{"formula": "C15H15N5O2", "sg": "P-1", "xc": "r2SCAN+rVV10", "distance to the convex hull [meV atom⁻¹]": 344, "cohesive energy (E_coh) [eV per atom]": 4.87, "density [g/cm^3]": 1.45}
{"formula": "Li3V5O10", "sg": "P-1", "xc": "r2SCAN+U", "distance to the convex hull [meV atom⁻¹]": 57, "density [g/cm^3]": 3.99}